First-principles data

r2SCAN predicts that monoclinic Y2PtAg in P21/m has an average Bader charge of Y of 1.68 e, an average Bader charge of Pt of -2.12 e and an average Bader charge of Ag of -1.25 e.

r2SCAN predicts that hexagonal La2Pd2GeAs in P-6m2 has a mean Bader basin volume V_Bader of La of 21.9 Å3, a mean Bader basin volume V_Bader of Pd of 22.6 Å3, a mean Bader basin volume V_Bader of Ge of 23.6 Å3 and a mean Bader basin volume V_Bader of As of 24.3 Å3.